Computed values

When Pd6WMg in P4/mmm is calculated with optB86b-vdW, the conventional cell volume (Z = 1) is 119.9 Å³.
When Ca4TeSF4 in Cmmm is calculated with mBEEF, the conventional cell volume is 375.4 Å³ and the number of formula units Z is 2.
We ran DFT-r2SCAN on Zr2Au in I4/mmm and found that its conventional cell volume is 126.8 Å³, its number of formula units Z is 2 and its volume per atom is 21.13 Å³.
We ran DFT (LDA) on Al3CuNbTi in R3m and found that its conventional cell volume (hexagonal axes) is 259.7 Å³ and its number of formula units Z is 3.
When lithium orthoniobate (Li3NbO4) in Pmmn is calculated with DFT-HSE06, the conventional cell volume is 167.0 Å³ and the number of formula units Z is 2.
We ran optB88-vdW on ScRhPt2 in P4/mmm and found that its conventional cell volume is 63.05 Å³, its number of formula units Z is 1 and its volume per atom is 15.76 Å³.
When Hf2SiGeO8 in I-4m2 is calculated with TPSS, the conventional cell volume is 273.4 Å³ and the number of formula units Z is 2.
When 1T-palladium ditelluride is calculated with optB86b-vdW, the conventional cell volume (Z = 1) is 73.95 Å³ and the volume per atom is 24.65 Å³.
When Al4RhPt3 in R3 is calculated with TPSS, the conventional cell volume (hexagonal axes, 24 atoms) is 347.1 Å³.
We ran r²SCAN-L on Sn2InPd3 in P6/mmm and found that its conventional cell volume (6 atoms) is 125.1 Å³.
When V2TaC3 in P-6m2 is calculated with DFT-PBE, the conventional cell volume is 138.8 Å³, the number of formula units Z is 2 and the volume per atom is 11.57 Å³.
When Zn2MgTe3 in P31m is calculated with DFT-PBEsol, the conventional cell volume (Z = 2) is 356.2 Å³ and the volume per atom is 29.68 Å³.
We ran BEEF-vdW on Mn2V3TaTi4 in Amm2 and found that its conventional cell volume (Z = 2) is 293.6 Å³ and its volume per atom is 14.68 Å³.
When tantalum diselenide (TaSe2) in R-3m is calculated with HSE06+D3(BJ), the conventional cell volume (hexagonal axes, 18 atoms) is 367.8 Å³.
When zinc(II) oxide (ZnO) is calculated with DFT (LDA), the conventional cell volume (4 atoms) is 45.32 Å³.
We ran PBE+U on CrInSr3O6 in R-3c and found that its conventional cell volume (hexagonal axes, Z = 6) is 943.1 Å³.